SrZnAsI [R-3m] by r²SCAN+rVV10 -> valence-band hole effective mass within the ab plane 0.54 mₑ, hole effective mass along the c axis 50 mₑ
NaPaBr6 [C2/m] by r²SCAN+rVV10 -> hole eff. mass (12° from c) 2.9 mₑ, hole effective mass along b 5.6 mₑ, hole mass 12° off the bc-plane normal 7.0 mₑ
tetragonal Rb2KScF6 by DFT-r2SCAN -> valence-band hole effective mass within the ab plane 20 mₑ, hole effective mass along the c axis 43 mₑ
RbFeHfS3 [P-1] by DFT-r2SCAN -> hole mass along an axis tilted 21° from [111] 4.0 mₑ, hole mass along an axis tilted 4° from [1−1−1] 25 mₑ
NpO2(SeO3) [P21/m] by r²SCAN+rVV10 -> hole effective mass along b 32 mₑ
sodium tricyanomethanide (NaC4N3) [P-1] by DFT-r2SCAN -> hole eff. mass (2° from a) 4.1 mₑ, hole mass along an axis tilted 11° from [011] 9.1 mₑ, hole mass along an axis tilted 6° from [01−1] 24 mₑ
huntite-type terbium aluminum borate by DFT-r2SCAN -> valence-band hole effective mass within the ab plane 27 mₑ
UPuCl6 [R-3] by r²SCAN+U -> valence-band hole effective mass within the ab plane 46 mₑ, hole effective mass along the c axis 30 mₑ
Cu(OTf)2 (CuC2S2O6F6) [P-1] by r²SCAN+rVV10 -> hole effective mass mh* at 5° from [010] 3.2 mₑ, hole mass 14° off the bc-plane normal 35 mₑ
lead(II) formate (C2H2O4Pb) [P212121] by r²SCAN+rVV10 -> hole effective mass along b 0.85 mₑ, hole effective mass along the a axis 1.5 mₑ, hole effective mass along the c axis 5.1 mₑ
Ba3Si2P4 [C2/c] by r²SCAN+rVV10 -> hole eff. mass (2° from a) 0.95 mₑ, effective hole mass along a direction tilted 2° from the normal to the a–b plane 1.8 mₑ, hole effective mass along b 1.9 mₑ
CeScO3Cl [C2/m] by DFT-r2SCAN -> hole effective mass along b 1.4 mₑ, effective hole mass along a direction tilted 3° from the normal to the a–b plane 2.2 mₑ, hole eff. mass (3° from a) 4.2 mₑ
TlUBr4 [C2/c] by r²SCAN+U -> hole effective mass along the c axis 0.10 mₑ, hole effective mass along b 8.1 mₑ, hole effective mass perpendicular to the bc plane 16 mₑ
C11H17NO3S [P-1] by r²SCAN+rVV10 -> hole mass along an axis tilted 9° from [111] 5.0 mₑ, hole mass along an axis tilted 26° from [110] 20 mₑ, hole mass along an axis tilted 13° from [1−10] 41 mₑ
LiAlSi4O10 [P2/c] by DFT-r2SCAN -> hole eff. mass (2° from a) 2.9 mₑ, effective hole mass along a direction tilted 2° from the normal to the a–b plane 12 mₑ, hole effective mass along b 16 mₑ
RbH3P2O6 [P-1] by DFT-r2SCAN -> hole mass along an axis tilted 3° from [011] 5.0 mₑ
PdP3O9 [P-1] by DFT-r2SCAN -> hole effective mass along the a axis 7.7 mₑ
RbMgAsS3 [P21/m] by r²SCAN+rVV10 -> hole effective mass along b 0.44 mₑ, hole eff. mass (6° from a) 3.7 mₑ, effective hole mass along a direction tilted 6° from the normal to the a–b plane 20 mₑ
Li3SmAs2 [P-3m1] by DFT-r2SCAN -> valence-band hole effective mass within the ab plane 1.1 mₑ, hole effective mass along the c axis 0.13 mₑ
RbGaSnF6 [P3] by DFT-r2SCAN -> valence-band hole effective mass within the ab plane 1.8 mₑ, hole effective mass along the c axis 13 mₑ
LiBaSmS3 [Pnma] by DFT-r2SCAN -> hole effective mass along the a axis 0.77 mₑ, hole effective mass along b 1.5 mₑ, hole effective mass along the c axis 1.6 mₑ
Ba2CaOsN4 [Pmmn] by DFT-r2SCAN -> hole effective mass along the a axis 1.1 mₑ, hole effective mass along b 1.8 mₑ, hole effective mass along the c axis 19 mₑ
Ga5O7(OH) [P63mc] by DFT-r2SCAN -> valence-band hole effective mass within the ab plane 5.9 mₑ, hole effective mass along the c axis 3.0 mₑ
Tl2RuBr2F4 [P-1] by DFT-r2SCAN -> hole mass along an axis tilted 28° from [110] 4.3 mₑ, hole eff. mass (13° from c) 11 mₑ, hole mass along an axis tilted 9° from [1−11] 46 mₑ